First-principles data

| Crystal | Symmetry | Functional | Result |
|---|---|---|---|
| PaCoTlS3 | Cmcm | DFT (r2SCAN) | unit-cell volume (24 atoms) 562.1 Å³ |
| Li2SrTaNbO7 | I4mm | DFT (PBE) | volume of the conventional unit cell (Z = 2) 292.3 Å³ |
| Fe2Co5RuGa8 | I4/mmm | MACE-MPA-0 (machine-learned potential) | conventional cell volume (Z = 2) 395.1 Å³ |
| Ag2Mn3Rh | Pm | DFT (PBEsol) | cell volume (Z = 1) 87.07 Å³; volume per atom 14.51 Å³ |
| PbBi2O6 | P-31m | hybrid DFT (HSE06) | volume of the unit cell (9 atoms) 144.5 Å³; volume per atom 16.06 Å³ |
| Fe2ZnO2F4 | C2/m | r²SCAN+rVV10 | unit cell volume 394.6 Å³; number of formula units Z 4; volume per atom 10.96 Å³ |
| Li2PtAl | F-43m | optPBE-vdW | unit cell volume (Z = 4) 222.9 Å³ |
| LiNa3F4 | Pm-3m | DFT (r2SCAN) | conventional cell volume 90.47 Å³; number of formula units Z 1; volume per atom 11.31 Å³ |
| Al4PtCo2Ru | P4/mmm | DFT (PBEsol) | unit-cell volume 100.5 Å³; number of formula units Z 1; volume per atom 12.57 Å³ |
| Al4La | I4/mmm | DFT (LDA) | cell volume V (Z = 2) 202.8 Å³ |
| Rb2YScS4 | P-3m1 | PET-OMat-S (machine-learned potential) | unit cell volume 209.2 Å³; number of atoms in the cell 8 |
| Ga3AgSr | I4mm | SCAN+rVV10 | cell volume V (Z = 2) 208.2 Å³ |
| KRb3Sr4As4 | I4mm | DFT (PBEsol) | volume of the conventional unit cell (24 atoms) 913.1 Å³ |
| Cr5KTe8 | C2/m | r²SCAN+rVV10 | conventional cell volume 753.5 Å³; number of atoms in the cell 28 |
| fluorite-type magnesium fluoride | - | DFT (PBE) | volume of the unit cell 123.8 Å³; number of formula units Z 4; volume per atom 10.32 Å³ |
| Nb3SnPb2O9 | P-3m1 | DFT (PBEsol) | volume of the conventional unit cell 196.9 Å³; number of formula units Z 1 |